First-principles data

Hg3ScHf5N5 in P3m1, No. 156; r²SCAN, for its lowest face; surface energy: 0.55 J/m^2; workfunction ϕ: 4.49 eV
D023 HfAl3; rev-vdW-DF2, for its lowest face; surface energy: 1.57 J/m^2; workfunction ϕ: 4.46 eV
Sc2CuAl3 in R-3m, No. 166; r²SCAN, for its lowest face; surface energy: 1.52 J/m^2; workfunction ϕ: 3.88 eV